r2SCAN+U gives Ca2V3O8 (space group C2/m) a MFP above which phonons contribute half of κ_L at 300 K from the Boltzmann transport equation with r²SCAN+U of 31.5 nm and a 4-phonon to total scattering rate ratio τ_4ph⁻¹/τ_tot⁻¹ for heat-carrying modes (phonon BTE, r2SCAN+U, 300 K) of 5.0 %.
r2SCAN+U gives Cs4KNiO4 (space group Pbca) a MFP above which phonons contribute half of κ_L at 300 K from the Boltzmann transport equation with r²SCAN+U of 5.6 nm and a 4-phonon to total scattering rate ratio τ_4ph⁻¹/τ_tot⁻¹ for heat-carrying modes (phonon BTE, r2SCAN+U, 300 K) of 17.8 %.